* La3Y3Zn3AlGa2 in Imm2: r²SCAN+SOC volume of the conventional unit cell 598.8 Å³, number of atoms in the cell 24
* B2 YMg in Pm-3m: r2SCAN meta-GGA unit-cell volume (2 atoms) 55.51 Å³
* GdHfTaO6 in P21/c: r2SCAN meta-GGA unit-cell volume 455.4 Å³, number of atoms in the cell 36
* PtNiGeSi in P4mm: DFT (PBEsol) volume of the unit cell 54.55 Å³, number of atoms in the cell 4, volume per atom 13.64 Å³
* BaCaTi2O6 in P4/mmm: rigid-ion Morse (force field) conventional cell volume 121.1 Å³, number of formula units Z 1
* Mg2Hg8S2Te7Se in Pm: PET-MAD-S 1.6 (machine-learned potential) unit cell volume 650.4 Å³, number of atoms in the cell 20
* Ge3SiO8 in C2/m: DFT (PBEsol) unit-cell volume 216.4 Å³, number of formula units Z 2
* ZnTiO3 in P-1: DFT (PBEsol) volume of the unit cell (10 atoms) 140.8 Å³, volume per atom 14.08 Å³